Computed values

r2SCAN meta-GGA predicts that the point defect B$_{\mathrm{i}}$ in CdO [Fm-3m, No. 225] has a binding energy of one added B atom of -0.51 eV, a volume that one added B atom takes up of 26.5 Å³ and a change of the cell's net moment with one B atom added of 0.00 μB.